* Ba5Bi2OS [P4/mmm, tetragonal]: MACE-MPA-0 (machine-learned potential) ΔEf -1.52 eV atom⁻¹
* calcium iron molybdenum oxide (Ca2FeMoO6) [P21/c, monoclinic], (010) surface plane, 11.0 Å film: PET-OMat-S (machine-learned potential) γ_surf 0.93 J/m2
* NaNd2IrO6 [P21/c]: r2SCAN meta-GGA (remark: 4f levels left out) ΔE_hull 0.0 meV/atom, calculated density 7.69 g/cm³, net magnetic moment excluding 4f moments 0.00 μB per formula unit
* potassium lanthanum neptunium sulfide (K4La3NpS8) [R-3m, rhombohedral]: r2SCAN+rVV10 shifted to the HSE06 gap zero-frequency electronic refractive index 2.16, ion-clamped dielectric constant 4.69, optical constant n at 589 nm 2.38, long-wavelength Δn 0.179, birefringence value (Δn) at λ = 589 nm 0.377, direct optical absorption onset E_onset at 1 μm⁻¹ 2.12 eV
* La3NiSn intermetallic [P63/mmc, hexagonal]: r2SCAN meta-GGA abs. cross section per particle volume (small sphere in water, 400–700 nm) 16 μm²/μm³, abs. cross section per particle volume (small sphere in water, 700–1350 nm) 5.5 μm²/μm³
* CaTiSiO5 [C2/c, monoclinic]: r2SCAN meta-GGA electron DOS effective mass 3.1 m_e, Nc at 300 K 1.4e+20 per cm³, spacing of the two lowest CBs 0.05 eV, effective mass of holes 3.3 m_e, hole density-of-states effective mass 6.5 m_e, effective density of states for holes at T = 300 K 4.2e+20 per cm³
* zirconium molybdenum nitride (ZrMoN) [P-62m, hexagonal]: anisotropic Eliashberg theory in r2SCAN superconducting transition temperature from anisotropic Eliashberg theory in r2SCAN, including any correction for spin-orbit coupling 6.9 K
* NiIn4 intermetallic [Im-3m, cubic]: r2SCAN meta-GGA K0 67 GPa
* P63/mmc molybdenum diselenide (0001) on a Fd-3m zinc gallate (111) substrate: r2SCAN+rVV10 work of interfacial separation 0.786 J/m2, shortest distance across the interface 2.33 angstrom, interface dipole -0.709 eV
* Rh2O3(II)-type In2O3, -1.5% biaxial strain in the (010) plane: PBE0-1/3 lowest zone-center optical phonon frequency (negative if imaginary) 102.5 cm^-1
* TiPd2Pt9 intermetallic [P4/mmm, tetragonal]: r2SCAN meta-GGA main component Vzz of the EFG tensor at Ti -1.01 ×10²¹ V/m², electric field gradient asymmetry η at the titanium nucleus 0.00, Ti NQCC (absolute value) 6.00 MHz, maximum titanium nuclear quadrupole resonance (NQR) frequency 1.29 MHz, main component Vzz of the EFG tensor at Pd -1.84 ×10²¹ V/m², electric field gradient asymmetry η at the palladium nucleus 0.00
* hafnium ruthenium silicide (HfRu2Si2) [I4/mmm, tetragonal]: r2SCAN meta-GGA lowest zone-center optical phonon frequency (negative if imaginary) 85.31 cm^-1
* MgZr4Rh5 intermetallic [P4/mmm, tetragonal]: r2SCAN meta-GGA shear modulus μ 31.5 GPa, Young's modulus (Y) 88.5 GPa, ν 0.41, calculated density 8.73 g/cm³, inverse volume compressibility 156 GPa, elastic anisotropy index Aᵁ 2.4
* Cs6H5F [C2/m, monoclinic]: r2SCAN+rVV10 Cs 5p orbital occupancy per atom 6.0, band center ε_5p − E_VBM of occupied Cs states -8.35 eV, H 1s orbital occupancy per atom 1.6, band center ε_1s − E_VBM of occupied H states -0.59 eV, F 2p orbital occupancy per atom 5.8, band center ε_2p − E_VBM of occupied F states -3.42 eV
* barium iridium germanide (BaIrGe) [P4/nmm, tetragonal], +3% biaxial strain in the (001) plane: HSE06 hybrid DFT (remark: doubtful: it relaxed to a cell whose proportions differ from the given one's by over 8%) computed band-gap energy 0.00 eV
* C10H18MnN4O10 [C2/m, monoclinic]: r2SCAN+U+rVV10 onset of opposite-spin states below the top of the valence band 1.42 eV, spin splitting between the conduction band edges 0.01 eV
* C11H9CuIN3O [P-1, triclinic]: r2SCAN + SOC (remark: The undoped crystal's own electrons and holes change the coefficient by 10 μV/K or more up to 10¹⁹ per cm³ at 900 K, and the second set's often at heavier doping and lower temperature too. Those values, of which some even have their sign reversed, hang on the gap, and on giving electrons and holes the same relaxation time. r2SCAN usually makes a gap too narrow. HSE06 gives these bands a gap of 2.62 eV; The holes are so heavy that they may hop rather than move in bands, which the calculation assumes) intrinsic Seebeck coefficient along the direction of highest electrical conductivity at 900 K -796 μV K⁻¹, zero-doping Seebeck coefficient at 900 K in the second most conductive principal direction -779 μV K⁻¹, S (undoped, third-best conducting axis, 900 K) -675 μV K⁻¹
* C7H5IO [P21/c, monoclinic]: r2SCAN+rVV10 computed band-gap energy 2.72 eV
* ZnAl5 intermetallic [Cmmm, orthorhombic]: SevenNet-0 (machine-learned potential) polycrystalline shear modulus in the Voigt-Reuss-Hill approximation 15.73 GPa, Hill Young's modulus EH 43.91 GPa, VRH Poisson's ratio 0.396, polycrystalline longitudinal elastic wave velocity vl 5.185 km/s, S-wave velocity of the polycrystalline material 2.152 km/s, Debye characteristic temperature from elastic data 285.8 K
* MgMoRu2 intermetallic [P4/mmm, tetragonal]: r2SCAN meta-GGA wavelength at the reflectance minimum 460 nm, R_min at the reflectivity dip 56 %
* Ca4Mg49Al6 intermetallic [P321, trigonal]: r2SCAN meta-GGA ΔEf -0.04 eV atom⁻¹
* I-42d copper gallium sulfide (110) with a F-43m ScPtSb(110) overlayer: r2SCAN+rVV10 with HSE06 band edges Ev(ScPtSb) - Ev(CuGaS2) 1.14 eV, Ec(ScPtSb) - Ec(CuGaS2) -0.270 eV
* Ca3LaIr2 intermetallic [C2/m, monoclinic]: r2SCAN meta-GGA unscreened Drude plasma frequency ħω_p 2.37 eV, minimum unscreened plasma energy over polarizations 2.21 eV, lowest plasmon energy 10.12 eV, plasmonic figure of merit −ε′/ε″ at 633 nm 0.03, αs (opaque sample) 46 %, VLT (10 nm film) 30 %
* Al2B4As3PSb2 [Cm, monoclinic], +1.5% uniaxial strain along [010]: GGA-PBEsol V/N 17.8 Å³ per atom
* YCuGa3 intermetallic [I-4m2, tetragonal]: r2SCAN meta-GGA shear modulus μ 53.0 GPa, Young's modulus (Y) 134 GPa, ν 0.27, calculated density 6.86 g/cm³, inverse volume compressibility 95.3 GPa, elastic anisotropy index Aᵁ 0.02
* Ti4C2SbS [P-6m2, hexagonal]: r2SCAN meta-GGA average net Bader charge per Ti atom 1.58 e, average net Bader charge per C atom -2.06 e, average net Bader charge per Sb atom -0.91 e, average net Bader charge per S atom -1.29 e
* strontium indium chromium oxide (Sr3InCrO6) [R-3c, rhombohedral]: r2SCAN meta-GGA elongation ratio of the Wulff shape 1.17, particle flatness (Wulff model) 1, Wulff area ratio A_{hkl}/A_total for the dominant form 48 %, average surface energy of the equilibrium crystal shape 1.157 J/m2, formation energy of a 5 nm nanoparticle -2.560 eV atom⁻¹, sphericity of the equilibrium crystal shape 0.94
* cobalt niobium oxide (Co4Nb2O9) [P-3c1, trigonal]: r2SCAN+U Co RMS displacement per axis at 298 K 0.078 angstrom, Nb RMS displacement per axis at 298 K 0.067 angstrom, O RMS displacement per axis at 298 K 0.082 angstrom
* BiInF6 [R-3], electrons: HSE06 + SOC Seebeck coefficient at 300 K and a carrier concentration of 1e+18 cm⁻³ -630 μV K⁻¹, Seebeck coefficient at 300 K and a carrier concentration of 1e+19 cm⁻³ -432 μV K⁻¹, Seebeck coefficient at 300 K and a carrier concentration of 1e+20 cm⁻³ -240 μV K⁻¹, Seebeck coefficient at 300 K and a carrier concentration of 1e+21 cm⁻³ -85 μV K⁻¹
* PbZrO3 [Pbam], electrons: HSE06 + SOC Seebeck coefficient at 300 K and a carrier concentration of 1e+18 cm⁻³ -384 μV K⁻¹, Seebeck coefficient at 300 K and a carrier concentration of 1e+19 cm⁻³ -196 μV K⁻¹, Seebeck coefficient at 300 K and a carrier concentration of 1e+20 cm⁻³ -64 μV K⁻¹, Seebeck coefficient at 300 K and a carrier concentration of 1e+21 cm⁻³ -19 μV K⁻¹
* calcium zinc oxide (Ca2ZnO3) [Cmc21, orthorhombic], electron transport: r2SCAN + SOC Seebeck coefficient at 300 K and a carrier concentration of 1e+18 cm⁻³ -383 μV K⁻¹, Seebeck coefficient at 300 K and a carrier concentration of 1e+19 cm⁻³ -194 μV K⁻¹, Seebeck coefficient at 300 K and a carrier concentration of 1e+20 cm⁻³ -59 μV K⁻¹
* ordered Sr0.5Ca0.5CuO2 [Amm2, orthorhombic]: HSE06 hybrid DFT computed band-gap energy 3.29 eV